First-principles data

According to HSE06, Y3TaO7 in C2221 has an ε_inf of 3.95, a real part of the refractive index of 1.99, an optical birefringence of 0.034, a below-bandgap Fresnel reflectance of 0.109 and a high-frequency polarizability α∞ of 17.3 Å³ per formula unit.
According to HSE06, PbTi2O5 in Pmmn has an ε_inf of 4.50, a real part of the refractive index of 2.12, an optical birefringence of 0.054, a below-bandgap Fresnel reflectance of 0.129 and a high-frequency polarizability α∞ of 14.1 Å³ per formula unit.
According to HSE06, iron(II) iodide (FeI2) in C2/m has an ε_inf of 4.88, a real part of the refractive index of 2.21, an optical birefringence of 0.288, a below-bandgap Fresnel reflectance of 0.142 and a high-frequency polarizability α∞ of 13.1 Å³ per formula unit.